First-principles data

At the DFT-PBEsol level, MgLi2SnSe3Te (Cm, No. 8) (remark: doubtful: two programs disagree under PBEsol) shows a direction-averaged hole mass mh (harmonic mean) of 0.483 m₀. According to DFT-r2SCAN, MgZr2Cu6 (P6/mmm) has a Zr-4d N(EF) per eV per Zr atom of 1.13 and a Cu-3d N(EF) per eV per Cu atom of 0.096. According to HSE06 with spin–orbit coupling, holes in the valence band of BaGeO3 (P212121, No. 19) (remark: The holes are so heavy that they may hop rather than move in bands, which the calculation assumes) has a peak relaxation-time-normalized power factor at 300 K of 15 ×10¹⁰ W/(m K² s) and a peak relaxation-time-normalized power factor at 900 K of 15 ×10¹⁰ W/(m K² s). According to r²SCAN with spin–orbit coupling, CB electrons in BaBiSe2F (P4/nmm, No. 129) (remark: The undoped crystal's own electrons and holes change the coefficient by 10 μV/K or more up to 10¹⁹ per cm³ at 600 K and up to 10¹⁹ at 900 K, and the second set's often at heavier doping and lower temperature too. Those values hang on the gap, and on giving electrons and holes the same relaxation time. r2SCAN usually makes a gap too narrow. HSE06 gives these bands a gap of 0.54 eV) has a peak relaxation-time-normalized power factor at 900 K with S at least 100 μV K⁻¹ in absolute value of 38 ×10¹⁰ W/(m K² s).